Simulation summary

crystal; space group; case; theory; remark; ΔH_f [eV per atom]
Pd2AsTe3; P-3m1; -; hybrid DFT (HSE06); -; -0.32
S51 Sb2 Sn25; P3; -; HSE06+D3; -; -0.47
O4 Pb3 Sr1; I4mm; -; DFT (PBEsol); doubtful: it relaxed to a cell whose proportions differ from the given one's by over 8%; -1.48
Co1 Ni1; R-3m; -; SCAN; doubtful: it includes the strain energy of another functional's geometry; 0.00
Zr2CN; I41/amd; -; DFT (r2SCAN); -; -1.53
(Ta0.75Fe0.25)2B; I4/mcm; random alloy; DFT (r2SCAN); The cell didn't keep the structure that is given, since the atoms of one kind of site moved 0.27 Å together, so its values are those of a distorted form; -0.38
Mn3Co4As4; R3m; -; DFT (r2SCAN); -; -0.14
Dion–Jacobson layered perovskite CsLaNb2O7; -; -; DFT (r2SCAN); -; -3.10
Sn1 Te2; I-42d; -; r2SCAN+rVV10; -; -0.13
O6 Ti1 Tl1 V1; P4_2nm; -; DFT (r2SCAN); -; -2.18
Cs5CuBi2; R-3m; -; DFT (r2SCAN); -; -0.43
In1 Nb1 Ti1; P6_3/mmc; -; DFT (r2SCAN); -; -0.19